DFT results

Al₂AgSc₃ [P4/mmm, tetragonal] | SevenNet-l3i5 (machine-learned potential) | volume of the conventional unit cell 118.5 Å³ | number of formula units Z 1 | volume per atom 19.74 Å³
Pd₂BaAsP [I4/mmm, tetragonal] | r2SCAN | volume of the conventional unit cell 410.8 Å³ | number of formula units Z 4
SnGe [Pmm2, orthorhombic] | PBE | volume of the conventional unit cell (8 atoms) 239.5 Å³
Ba4ZnCd [Cmmm] | vdW-DF3-opt1 | volume of the conventional unit cell 501.7 Å³ | number of formula units Z 2
Ni₆FeGe [P4/mmm, tetragonal] | r2SCAN | volume of the conventional unit cell (Z = 1) 87.76 Å³
zinc-blende carborundum | HSE06 | volume of the conventional unit cell 82.24 Å³ | number of formula units Z 4
PtTlO₃ [C2/m, monoclinic] | rev-vdW-DF2 | volume of the conventional unit cell (Z = 4) 349.0 Å³ | volume per atom 17.45 Å³
CrMoWC₃ [P6̄, hexagonal] | HSE06 | volume of the conventional unit cell (6 atoms) 57.01 Å³ | volume per atom 9.502 Å³
pyrite-type PtBi2 [Pa-3] | PBE | volume of the conventional unit cell (Z = 4) 318.9 Å³ | volume per atom 26.58 Å³
Pt2Fe3 [I4/mmm] | PBE | volume of the conventional unit cell 134.9 Å³ | number of formula units Z 2
Al₄Ag₃InCo₂ [Amm2, orthorhombic] | PBEsol | volume of the conventional unit cell 296.2 Å³ | number of atoms in the cell 20
Ge₂SiO₆ [C2, monoclinic] | r2SCAN | volume of the conventional unit cell (18 atoms) 238.1 Å³
CuAlSnSe4 [I-4] | HSE06 | volume of the conventional unit cell 355.9 Å³ | number of formula units Z 2
WCs₄SeO₆ [P3, trigonal] | PET-OMat-S+D3(BJ) (machine-learned potential) | volume of the conventional unit cell (Z = 1) 325.8 Å³
V₃S [I4̄2m, tetragonal] | PET-OMAD-S (machine-learned potential) | volume of the conventional unit cell 389.9 Å³ | number of atoms in the cell 32 | volume per atom 12.18 Å³
chalcopyrite lithium gallium diselenide | PBEsol | volume of the conventional unit cell 372.9 Å³ | number of formula units Z 4